DFT results

Crystal; Symmetry; Theory; Remark; Result
BaBiF5; C2/c; r²SCAN+rVV10; -; "unit-cell volume (Z = 4) 436.0 Å³; volume per atom 15.57 Å³"
WCs2F4Cl2; P4/mmm, #123; PET-MAD-S 1.6 (machine-learned potential); doubtful: it relaxed to a cell whose proportions differ from the given one's by over 8%; "cell volume V 204.7 Å³; number of formula units Z 1"
CsLiNb2O6; P4/mmm; MACE-MPA-0 (machine-learned potential); -; "volume of the conventional unit cell 135.8 Å³; number of formula units Z 1"
Zr2MgN; P6_3/mmc, #194; r²SCAN; -; "unit cell volume 145.1 Å³; number of atoms in the cell 8"
Li3SbSe4; P-43m, #215; r²SCAN; -; conventional cell volume (8 atoms) 253.5 Å³
OsP4; P2_1/c, #14; r²SCAN; -; unit cell volume (Z = 6) 476.4 Å³
Ge3TeSe8; R-3m, #166; rVV10; -; "cell volume V (hexagonal axes) 899.5 Å³; number of atoms in the cell 36"
ilmenite-type MgSnO3; R-3; GGA-PBE; -; cell volume V (hexagonal axes, 30 atoms) 351.0 Å³
VBaF6; R-3m, #166; revPBE0; -; unit cell volume (hexagonal axes, Z = 3) 358.0 Å³
β-Hf; -; PET-OMat-S (machine-learned potential); -; "unit-cell volume 44.44 Å³; number of atoms in the cell 2; volume per atom 22.22 Å³"
SiGe3O8; Immm; PBE+D3(BJ); -; "volume of the conventional unit cell 222.6 Å³; number of formula units Z 2; volume per atom 9.274 Å³"
Al2GaN3; C2/m, #12; HSE; -; "volume of the unit cell 205.8 Å³; number of atoms in the cell 24"
CrMn2O4; C2/c, #15; MACE-MPA-0 (machine-learned potential); -; "unit cell volume (Z = 4) 327.4 Å³; volume per atom 11.69 Å³"
RhGa2CuS5; Pm, #6; r²SCAN+rVV10; -; "unit cell volume 335.3 Å³; number of atoms in the cell 18"
PdLiRbF6; P312, #149; r²SCAN+D3(BJ)-ATM; -; unit-cell volume (9 atoms) 143.6 Å³
Ga2PtLa; Cmmm, #65; PET-OMat-S (machine-learned potential); -; unit cell volume (16 atoms) 347.2 Å³